Computed values

Mo3Nb7 (space group C2/m) by SevenNet-l3i5 (machine-learned potential) => unit cell volume (Z = 2) 351.4 Å³, volume per atom 17.57 Å³
diamond (C) by r2SCAN+rVV10 => unit cell volume 45.12 Å³, number of atoms in the cell 8, volume per atom 5.640 Å³
TiTe4 (space group P4/mcc) by LAK => unit cell volume (10 atoms) 319.3 Å³
Mg5ZnS2Te4 (space group Cm) by PET-OMat-S+D3(BJ) (machine-learned potential) => unit cell volume 677.3 Å³, number of formula units Z 2
Ag2MnCrF7 (space group Imma) by PBE+U => unit cell volume (Z = 4) 642.4 Å³
ScGaN2 (space group C2/m) by DFT (LDA) => unit cell volume 162.1 Å³, number of atoms in the cell 16
MgHg4SSe4 (space group Cm) by PET-MAD-S 1.6 (machine-learned potential) => unit cell volume 566.6 Å³, number of atoms in the cell 20
BaSi2TeO8 (space group C2/m) by DFT (r2SCAN) => unit cell volume (24 atoms) 339.1 Å³
Pb5SSe4 (space group C2/m) by HSE12s => unit cell volume 574.0 Å³, number of formula units Z 2
Cu8GaSi2 (space group Immm) by DFT (r2SCAN) => unit cell volume 270.3 Å³, number of atoms in the cell 22
GaHF2 (space group I4mm) by HSE06+D3 => unit cell volume (8 atoms) 114.3 Å³
TaSi5C6 (space group P3m1) by DFT (LDA) => unit cell volume (12 atoms) 130.1 Å³
ZnMn4O5 (space group I-4m2) by r2SCAN+U => unit cell volume (20 atoms) 258.4 Å³, volume per atom 12.92 Å³
Li3As (space group P6_3/mmc) by DFT (r2SCAN) => unit cell volume 127.5 Å³, number of atoms in the cell 8, volume per atom 15.94 Å³
anti-Ruddlesden–Popper Ca4As2O (space group I4/mmm) by DFT (r2SCAN) => unit cell volume 316.4 Å³, number of atoms in the cell 14, volume per atom 22.60 Å³
WMoB4 (space group P6_3mc) by DFT (PBEsol) => unit cell volume (12 atoms) 108.6 Å³
CdSb2 (space group P43212) by PET-OMAD-S+D3(BJ) (machine-learned potential) => unit cell volume (24 atoms) 807.1 Å³, volume per atom 33.63 Å³
P4S4 (space group P21) by r2SCAN+D4 => unit cell volume 394.9 Å³, number of atoms in the cell 16
AlGaP2S6Se2 (space group P1) by DFT (PBEsol) => unit cell volume (12 atoms) 274.2 Å³
Ag2MgSiSe3S (space group Pc) by DFT (r2SCAN) => unit cell volume (16 atoms) 388.3 Å³, volume per atom 24.27 Å³
SrPt2InSb (space group P2_1/m) by PET-MAD-S 1.6 (machine-learned potential) => unit cell volume 232.6 Å³, number of formula units Z 2
YbLuO3 (space group R3c) by DFT (r2SCAN) => unit cell volume (hexagonal axes) 410.1 Å³, number of formula units Z 6
ScZr5 (space group P-62m) by PET-OMAD-S (machine-learned potential) => unit cell volume (6 atoms) 135.1 Å³, volume per atom 22.52 Å³
KLiSO4 (space group P63) by DFT (r2SCAN) => unit cell volume 197.0 Å³, number of atoms in the cell 14, volume per atom 14.07 Å³
C10H10Cl6IN2P (space group C2/m) by r2SCAN+D3(BJ) => unit cell volume (Z = 2) 878.6 Å³
SrMg2As2 (space group P-3m1) by DFT (PBE) => unit cell volume 127.4 Å³, number of atoms in the cell 5
Be15SnSi16As32 (space group I-4) by r2SCANh => unit cell volume 2446 Å³, number of formula units Z 2
BaMn2O(AsO4)2 (space group C2) by r2SCAN+U => unit cell volume 407.7 Å³, number of atoms in the cell 28
Ca2InN (space group Cmcm) by DFT (PBEsol) => unit cell volume (Z = 4) 341.2 Å³
ThSiO4 (space group I41/amd) by DFT (r2SCAN) => unit cell volume (24 atoms) 323.5 Å³, volume per atom 13.48 Å³
CdZnTe2 (space group Pm) by PET-MAD-S 1.6+D3(BJ) (machine-learned potential) => unit cell volume 497.6 Å³, number of formula units Z 4
Heusler ScPd2In by DFT (LDA) => unit cell volume (Z = 4) 263.7 Å³